DFT results

[r²SCAN+rVV10] Zr2NbCN2 in I4/mmm: unit-cell volume = 141.4 Å³, number of formula units Z = 2, volume per atom = 11.78 Å³
[PBE] TaZrSi2 in Pmc21: unit-cell volume (Z = 2) = 131.7 Å³
[r²SCAN+rVV10] LiMg2InTe4 in I-42m: unit-cell volume = 529.4 Å³, number of formula units Z = 2, volume per atom = 33.09 Å³
[r²SCAN+U] Ca3Mn2O5 in C2/m: unit-cell volume (20 atoms) = 251.8 Å³
[HSE06] LiSr17Cu18P18 in P3m1: unit-cell volume (54 atoms) = 1120 Å³
[EAM (force field)] TiTaMoAl in F-43m: unit-cell volume = 280.2 Å³, number of formula units Z = 4
[SevenNet-0 (machine-learned potential)] CdFeC2O6 in R-3: unit-cell volume (hexagonal axes, Z = 3) = 329.2 Å³, volume per atom = 10.97 Å³
[PET-OMat-S (machine-learned potential)] Pb2MgZnSe4 in Pm: unit-cell volume = 254.0 Å³, number of formula units Z = 1
[PET-OMat-S (machine-learned potential)] RuNbN2 in P-6m2: unit-cell volume (4 atoms) = 42.90 Å³, volume per atom = 10.72 Å³
[r²SCAN+rVV10] In2Ta3Te6 in R32: unit-cell volume (hexagonal axes, Z = 3) = 929.9 Å³
[SevenNet-0 (machine-learned potential)] Rb2CaZn2S4 in C2/m: unit-cell volume (Z = 2) = 465.9 Å³
[r²SCAN] Ca2Rh3Al5 in Ibam: unit-cell volume (Z = 4) = 720.0 Å³, volume per atom = 18.00 Å³
[r²SCAN+rVV10+SOC] Mg2Zn3STe4 in R3m: unit-cell volume (hexagonal axes) = 847.8 Å³, number of atoms in the cell = 30
[MACE-MPA-0 (machine-learned potential)] TaNbSe5 in I4mm: unit-cell volume = 567.1 Å³, number of formula units Z = 2
[r²SCAN] La2Ir2ZnPd in C2/m: unit-cell volume = 231.2 Å³, number of formula units Z = 2
[r²SCAN+rVV10] NbSe3Br in C2/m: unit-cell volume (Z = 8) = 1070 Å³
[PBE] AgCuF8 in Imm2: unit-cell volume = 274.8 Å³, number of atoms in the cell = 20
[BLYP] HgIn2Te4 in I-42m: unit-cell volume = 569.7 Å³, number of formula units Z = 2
[LDA] SrMgAu2Si2 in P-3m1: unit-cell volume (Z = 1) = 116.1 Å³
[PBE+D3(BJ)] In2GaAl2As5 in R3m: unit-cell volume (hexagonal axes) = 754.1 Å³, number of formula units Z = 3
[r²SCAN+rVV10] PtS2 in P63mc: unit-cell volume (6 atoms) = 115.9 Å³
[GFN1-xTB (tight binding)] Ga4As3Sb in P-4m2: unit-cell volume = 202.5 Å³, number of atoms in the cell = 8, volume per atom = 25.32 Å³
[PET-MAD-S 1.6 (machine-learned potential)] Ag2ZnGeSeTe3 in Cm: unit-cell volume = 465.8 Å³, number of formula units Z = 2
[PBEsol] PdCoAu6 in I4/mmm: unit-cell volume = 255.2 Å³, number of formula units Z = 2
[r²SCAN] Al5N4Sb in R3m: unit-cell volume (hexagonal axes, 30 atoms) = 404.9 Å³, volume per atom = 13.50 Å³
[HSE06+D3] alpha-Cs3Sb2Cl9 in P321: unit-cell volume (14 atoms) = 448.0 Å³
[PET-OMAD-S (machine-learned potential)] CaAg3Ga2 in Cmmm: unit-cell volume (Z = 2) = 227.2 Å³, volume per atom = 18.93 Å³
[r²SCAN] spinel CuInSnS4 in Imma: unit-cell volume (28 atoms) = 582.1 Å³, volume per atom = 20.79 Å³
[r²SCAN] PbCdTeO6 in P312: unit-cell volume (Z = 1) = 121.2 Å³
[r²SCAN] Ti3Mo5Rh2 in P4/mmm: unit-cell volume (Z = 1) = 153.0 Å³
[PBEsol] Cs2RuCl4Br2 in I4/mmm: unit-cell volume (Z = 2) = 541.0 Å³
[r²SCAN] SnC2Si5 in P-42m: unit-cell volume = 123.8 Å³, number of formula units Z = 1